DFT results

Cr8TaZr3 in R3m, no. 160 | r2SCAN | magnetization M 0.00 μB per atom
cubic double perovskite strontium chromium rhenium oxide | r2SCAN | density of states at the Fermi level with spin-orbit coupling 0.26 per eV per atom
CoGe2 in Pnnm, on the lattice of IrGe2 | PBEsol (remark: without LO-TO splitting) | maximum zone-center phonon frequency (no LO-TO splitting) 292 cm-1
ZrMg7 in P-6m2, no. 187 | r2SCAN | EFG tensor eigenvalue V_zz for Zr 5.70 ×10²¹ V/m² | Zr-site field-gradient asymmetry parameter 0.00 | magnitude of the Zr quadrupole coupling constant 24.3 MHz | highest ν_NQR(Zr) 7.28 MHz
GaAl3S3Se3 in R3, no. 146 | PBEsol (remark: doubtful) | average high-frequency dielectric constant 9.504 | n_avg (long-wavelength limit, mean over directions) 3.083
RhSrCsO3 in C2/m, no. 12 | r2SCAN | ΔE_f -1.76 eV atom⁻¹
Pt4Rh4W in I4/mmm, no. 139 | r2SCAN | volume-normalised absorption cross-section of a small spherical particle in water over 400–700 nm 7.2 μm²/μm³ | volume-normalised absorption cross-section of a small spherical particle in water over 700–1350 nm 2.3 μm²/μm³
Zn2Mo3N (2 1 1) surface in P4132, no. 213 | r2SCAN+rVV10 | E_vac − E_F 4.16 eV
CaIn in Cmmm | r2SCAN | unscreened free-electron (Drude) plasma energy 5.17 eV | lowest bare plasma energy over all polarisations 3.09 eV | ħω of the lowest plasmon 10.76 eV | plasmonic FOM (−Re ε/Im ε) at 633 nm 0.51 | solar absorptivity of the opaque material 35 % | T_vis of a 10 nm film 32 %
ScPtAgZn, (110) film, about 9 Å thick, with Cd for the outermost Ag | r2SCAN | theoretical energy band gap 0.00 eV
C8H6F8N4O8 in P21/c, no. 14 | r2SCAN+rVV10 shifted to the HSE06 gap | refractive index n along [010] at λ = 589 nm 1.47 | refractive index (589 nm, 7° from c) 1.59 | refractive index (589 nm, nearly ⊥ bc plane) 1.67
SnBa3Te4 in Pmm2, no. 25 | SevenNet-0 (machine-learned potential) | bulk modulus K 30 GPa
BeYTlF6 in P21/m, no. 11 | r2SCAN | magnitude of the Be quadrupole coupling constant 0.089 MHz | highest ν_NQR(Be) 0.049 MHz
Rb3PdF5 in P4/mbm, electrons | r2SCAN + spin-orbit coupling (remark: The electrons are so heavy that they may hop rather than move in bands, which the calculation assumes) | thermoelectric power at 600 K and a carrier density of 1e+18 cm⁻³ -802 uV/K | thermoelectric power at 600 K and a carrier density of 1e+19 cm⁻³ -604 uV/K | thermoelectric power at 600 K and a carrier density of 1e+20 cm⁻³ -405 uV/K | thermoelectric power at 600 K and a carrier density of 1e+21 cm⁻³ -199 uV/K
AlGaP2 in R3m, no. 160, 300 K | r2SCAN | κ_ph ∥ a 60 W m-1 K-1 | lattice contribution to the b-axis thermal conductivity 60 W m-1 K-1 | κ_L,c 46 W m-1 K-1
NaKCsSb in P-3m1, no. 164 | r2SCAN+rVV10 | square root of the c-axis mean-square displacement (MSD) of Cs at 298 K 0.158 Å | root-mean-square displacement of cesium perpendicular to the c axis at 298 K 0.175 Å | square root of the c-axis mean-square displacement (MSD) of K at 298 K 0.164 Å | root-mean-square displacement of potassium perpendicular to the c axis at 298 K 0.177 Å | square root of the c-axis mean-square displacement (MSD) of Na at 298 K 0.209 Å | root-mean-square displacement of sodium perpendicular to the c axis at 298 K 0.160 Å